First-principles data

Within DFT (r2SCAN), ordered SrGa₁.₅Al₀.₅ (space group Fmmm) is found to have a field gradient Vzz (Al) of 1.37 ×10²¹ V/m², a field gradient's asymmetry (Al) of 0.05, a quadrupole coupling size (Al) of 4.86 MHz and a highest NQR line (Al) of 1.46 MHz.

Within DFT (r2SCAN), ZrNi6Si4 (space group P-6m2) is found to have a lowest optical phonon at the zone centre (negative if imaginary) of 112.0 cm⁻¹.